Zr$_3$Si$_3$N$_8$ (Pm, no. 6); DFT (PBEsol); unit cell volume 189.2 Å³; number of atoms in the cell 14
Ba$_2$Ni$_4$Sn$_3$Bi (P-4m2, no. 115); HSE06 hybrid DFT; unit cell volume (10 atoms) 225.2 Å³; volume per atom 22.52 Å³
TiMo$_2$V (F-43m, no. 216); AM05; unit-cell volume (16 atoms) 235.1 Å³
TaTiSb (P4/nmm, no. 129); r2SCAN meta-GGA; volume of the conventional unit cell 112.5 Å³; number of formula units Z 2
YLuV$_2$O$_8$ (I-4m2, no. 119); PET-OMAD-S (machine-learned potential); cell volume V (24 atoms) 312.7 Å³
InAl$_2$N$_3$ (Immm, no. 71); DFT (PBEsol); unit cell volume (Z = 2) 118.0 Å³; volume per atom 9.835 Å³
RuRh (C2); AM05; unit-cell volume (Z = 6) 158.8 Å³; volume per atom 13.24 Å³
Mg2Ru5B4 (Pbam); r2SCAN meta-GGA; unit-cell volume 246.2 Å³; number of formula units Z 2
Mg$_2$Ta$_2$O$_5$ (P-1, no. 2); r2SCAN meta-GGA; unit cell volume 404.6 Å³; number of formula units Z 4
BaAuAs$_2$ (Cmcm, no. 63); optB88-vdW; volume of the conventional unit cell (Z = 4) 418.9 Å³; volume per atom 26.18 Å³
CsNS (Amm2); DFT (PBEsol); unit cell volume (Z = 2) 146.2 Å³
CoNi2Si6 (P-3m1); SCAN; cell volume 113.7 Å³; number of formula units Z 1
In5AlN6 (P3m1); HISS; cell volume (12 atoms) 171.7 Å³; volume per atom 14.31 Å³
Al3CuNi2 (Imma); SevenNet-0 (machine-learned potential); conventional cell volume (Z = 4) 348.4 Å³
CsVOBrCl$_3$ (P1, no. 1); DFT-LDA; unit-cell volume (7 atoms) 173.9 Å³
SrPb$_4$SeS$_4$ (I4/m, no. 87); r²SCAN+rVV10; unit cell volume (Z = 2) 540.6 Å³; volume per atom 27.03 Å³